DFT results

According to r²SCAN, Au$_{4}$Zn$_{2}$Ga (Cmcm) has a N(E$_{F}$) with SOC of 0.28 per eV per atom. At the r2SCAN shifted to the HSE06 gap + spin-orbit coupling level, Bi$_{3}$BS$_{6}$ (Cmc2$_{1}$) shows a refractive index n$_{a}$ at 589 nm of 4.85, a refractive index n$_{b}$ at 589 nm of 4.45 and a n$_{c}$(589 nm) of 4.82. According to r²SCAN, La$_{10}$Sn$_{3}$Sb$_{3}$ (P$\bar{6}$2m) has a site-projected magnetic moment of Sn of -0.07 μ_B and a site-projected magnetic moment of Sb of -0.05 μ_B. According to r2SCAN+rVV10, TiSi$_{2}$(010) [Cmcm]/ZnSiAs$_{2}$(100) [I$\bar{4}$2d] has a minimum interfacial distance of 2.38 Å and an interface dipole Δ of -0.504 eV. According to DD-RSH-CAM, an O vacancy (VO) in ScInO$_{3}$ (R$\bar{3}$) (remark: further charges may be stable) has a (2+/1+) charge transition level above the VBM of 3.58 eV, a (2+/1+) charge transition level below the CBM of 2.34 eV, a (1+/0) charge transition level above the VBM of 3.70 eV and a (1+/0) charge transition level below the CBM of 2.23 eV. According to r²SCAN, PdPtSe$_{2}$ (Pmmm) has a mean density of states in a window of roughly ±0.2 eV centred on E$_{F}$ of 0.136 states/eV per atom. At the r2SCAN+rVV10 level, La$_{4}$RuBi$_{2}$ (I4/mmm) shows a L* (CIELAB colour) of 72, an a* value of -2, a color parameter b* of -3 and a colour coordinate C* (CIELAB) of 4. At the r2SCAN+rVV10 with HSE06 band edges level, C on As's site in Ca8AsP3I4 (R-3m) shows an emission linewidth at 300 K for electron capture by the 0 charge state of 0.37 eV. At the r2SCAN+rVV10 level, a-Al$_{2}$O$_{3}$–MgO–ZrO$_{2}$ (46 mol% Al$_{2}$O$_{3}$, 30.7 mol% MgO, 23.4 mol% ZrO$_{2}$) (remark: a learned potential made the glass) shows a harmonic phonon specific heat at 100 K of 0.213 J/(g K), a harmonic phonon specific heat at 150 K of 0.370 J/(g K), a harmonic phonon specific heat at 200 K of 0.505 J/(g K), a harmonic phonon specific heat at 250 K of 0.614 J/(g K), a harmonic phonon specific heat at 300 K of 0.697 J/(g K) and a harmonic phonon specific heat at 400 K of 0.809 J/(g K). At the HSE level, Rb$_{2}$NdYS$_{4}$ (P2/m) (remark: 4f levels left out) shows a calculated E$_{g}$^dir of 3.16 eV. At the PET-OMat-S (machine-learned potential) level, CoRuNi$_{2}$Si$_{4}$ (P4mm) shows a ΔH$_{f}$ of -0.47 eV/atom. According to r2SCAN+rVV10 with HSE06 band edges, a Bi interstitial (Bi$_\text{i}$) in bismuthinite (Bi$_{2}$S$_{3}$) (Pnma) has a ZPL for capture of a valence-band hole (initial charge state +1) of 1.08 eV, a lattice reorganization energy λ (h⁺ capture, initial q = +1) of 0.27 eV, a mean phonon energy E$_{ph}$ for capture of a hole by the +1 charge state of 21 meV, a Huang–Rhys factor S (lower bound, hole capture, q = +1) of 12.9, a classical hole capture barrier (q = +1) of 0.61 eV and a PL band maximum ħω_max for radiative capture of a VBM hole in charge state +1 of 0.81 eV. According to r²SCAN, MnNiAl$_{2}$ (P4/mmm) has a volume-normalised absorption cross-section of a small spherical particle in water over 400–700 nm of 16 μm²/μm³ and a volume-normalised absorption cross-section of a small spherical particle in water over 700–1350 nm of 9.2 μm²/μm³. According to r²SCAN, Sc$_{3}$CoGa (Fmmm) has an atomic volume of 18.8 Å³/atom. According to r²SCAN, LaYMn$_{4}$Ge$_{4}$ (P4/mmm) has a number of electrons in occupied 3d states per Mn atom of 5.6, a DOS-weighted average of E − E$_{F}$ over occupied Mn 3d states of -3.21 eV, a number of electrons in occupied 4s states per Ge atom of 1.4, a DOS-weighted average of E − E$_{F}$ over occupied Ge 4s states of -9.22 eV, a number of electrons in occupied 4p states per Ge atom of 3.3 and a DOS-weighted average of E − E$_{F}$ over occupied Ge 4p states of -3.19 eV. According to r²SCAN, TiV$_{2}$Ir (P4$_{2}$/mmc) has a magnitude of the V quadrupole coupling constant of 2.00 MHz and a position of the highest-frequency peak in the vanadium NQR spectrum of 0.425 MHz. According to r2SCAN+rVV10, EuAl$_{2}$Se$_{4}$ (Cccm) (at 300 K) has a phonon frequency at which cumulative κ$_{lat}$ reaches 50% of the total of 44 1/cm and a phonon frequency at which cumulative κ$_{lat}$ reaches 90% of the total of 159 1/cm. According to r²SCAN, La$_{2}$Ag$_{3}$InAl$_{4}$ (P$\bar{4}$m2) has an imaginary part of the interband dielectric function at 3 eV of 11 and an imaginary part of the interband dielectric function at 5 eV of 7.0. At the r²SCAN level, SrY$_{2}$S$_{3}$ (Immm) shows a calculated energy band gap of 0.00 eV. According to r²SCAN, the Ti$_{2}$In$_{5}$(110) surface (P4/mbm) (2 In (out of TiIn$_{2}$) termination above Ti (out of TiIn$_{2}$) and 2 In) has a work function Φ of 4.31 eV. At the r2SCAN with HSE06 band edges level, a Li substitutional on Sr (LiSr) in SrMgF$_{4}$ (Cmc2$_{1}$) (remark: further charges may be stable) shows a ZPL energy for electron capture by the 0 charge state of 6.42 eV, a reorganisation energy λ for electron capture by a centre of charge 0 of 3.09 eV, a ⟨ħω⟩ (e⁻ capture, initial q = 0) of 53 meV, a Huang–Rhys factor (lower bound) for electron capture in the 0 charge state of 58.6, a classical barrier for electron capture by multiphonon emission at a center of charge 0 of 0.90 eV and an emission maximum assuming radiative electron capture by a center of charge 0 of 3.34 eV. At the r2SCAN+rVV10 level, Y$_{2}$In$_{3}$SnTe$_{6}$ (C2/m) shows a number of electrons in occupied 5p states per Sn atom of 1.9, a number of electrons in occupied 5s states per Te atom of 1.7, a DOS-weighted average of E − E$_{F}$ over occupied Te 5s states of -11.17 eV, a number of electrons in occupied 5p states per Te atom of 4.4 and a DOS-weighted average of E − E$_{F}$ over occupied Te 5p states of -2.69 eV. At the r2SCAN+U level, CoCrO$_{4}$ (Cmcm) shows a K$_{0}$ of 79 GPa. According to r2SCAN+rVV10, CsHgAsS3 (P21/c) (at 300 K) has a phonon frequency at which cumulative κ$_{lat}$ reaches 50% of the total of 19 1/cm and a phonon frequency at which cumulative κ$_{lat}$ reaches 90% of the total of 49 1/cm.